DFT results

r2SCAN, harmonic predicts that Ta₃Ru₈Al₅ (Pm-3m) has a first phonon band gap edge ratio from r2SCAN (upper/lower, 1 when there is no gap) of 1.14, a zero-point energy (ZPE) calculated with r2SCAN of 41.2 meV per atom and a r²SCAN-calculated S_vib at 298 K of 419 J/(mol K).